{"formula": "YGeF₇", "sg": "P2₁, no. 4", "xc": "DFT-r2SCAN", "spontaneous electric polarisation (Ps) [μC cm⁻²]": 1.2, "barrier height for polarisation switching, upper bound [meV/atom]": 4.5, "upper bound to the double-well depth of the polar distortion [meV/atom]": 4.5, "ideal polarisation reversal field (upper limit) [MV/cm]": 77.2, "energy difference ΔE (non-polar reference minus polar structure) [meV/atom]": 4.5}
{"formula": "LuGaO₃", "sg": "P6₃cm, no. 185", "xc": "r2SCAN+rVV10, at 0 K, by one route", "spontaneous electric polarisation (Ps) [μC cm⁻²]": 8.0}
{"formula": "CaFeOSe", "sg": "Cmc2₁, no. 36", "xc": "DFT-r2SCAN", "spontaneous electric polarisation (Ps) [μC cm⁻²]": 18.3, "barrier height for polarisation switching, upper bound [meV/atom]": 35.6, "upper bound to the double-well depth of the polar distortion [meV/atom]": 35.6, "ideal polarisation reversal field (upper limit) [MV/cm]": 28.2, "energy difference ΔE (non-polar reference minus polar structure) [meV/atom]": 35.6}
{"formula": "Gd2Si2O7", "sg": "Pnma", "xc": "DFT-r2SCAN", "spontaneous electric polarisation (Ps) [μC cm⁻²]": 0.0}
{"formula": "ordered MgTe₀.₇₅S₀.₂₅", "sg": "Pmn2₁, no. 31", "xc": "r2SCAN+rVV10", "spontaneous electric polarisation (Ps) [μC cm⁻²]": 46.2, "barrier height for polarisation switching, upper bound [meV/atom]": 86.2, "upper bound to the double-well depth of the polar distortion [meV/atom]": 86.2, "ideal polarisation reversal field (upper limit) [MV/cm]": 23.5, "energy difference ΔE (non-polar reference minus polar structure) [meV/atom]": 86.2}
{"formula": "indium(III) telluride", "sg": "Cc, no. 9", "xc": "r2SCAN+rVV10", "spontaneous electric polarisation (Ps) [μC cm⁻²]": 46.9, "barrier height for polarisation switching, upper bound [meV/atom]": 116, "upper bound to the double-well depth of the polar distortion [meV/atom]": 14.3, "ideal polarisation reversal field (upper limit) [MV/cm]": 45.5, "energy difference ΔE (non-polar reference minus polar structure) [meV/atom]": 14.3}